Computed values

Compound & Space group & Functional & Result \\
\hline
V3SiC & Cmcm & r2SCAN meta-GGA & S$_{11}$ at 0 K 4.32 1/TPa; S$_{22}$ at 0 K 5.37 1/TPa; S$_{33}$ at 0 K 2.67 1/TPa; S$_{12}$ at 0 K -2.40 1/TPa; S$_{13}$ at 0 K -0.65 1/TPa; S$_{23}$ at 0 K -0.88 1/TPa \\
SrDy2S4 & Pnma & r2SCAN meta-GGA & mean Bader atomic volume of strontium 18.9 Å^3; mean Bader atomic volume of dysprosium 15.7 Å^3; mean Bader atomic volume of sulfur 30.4 Å^3 \\
BiCdCl & Cm & r²SCAN+rVV10 shifted to the HSE06 gap & calculated absorption onset relative to the band gap 0.26 eV; direct absorption onset at α = 10 μm⁻¹ 1.74 eV; 589 nm absorption coefficient due to k-conserving transitions 16 per μm; ideal solar cell efficiency for a 0.5 μm thick absorber with direct absorption only 23.0 % \\
Ca$_{4}$ScGa$_{5}$ & P4/mmm & r2SCAN meta-GGA & n(Sc 3d) per atom summed over filled states 1.8; occupied Sc 3d band center relative to the Fermi level -1.88 eV; n(Ga 4s) per atom summed over filled states 1.5; occupied Ga 4s band center relative to the Fermi level -6.00 eV; n(Ga 4p) per atom summed over filled states 2.7; occupied Ga 4p band center relative to the Fermi level -1.72 eV \\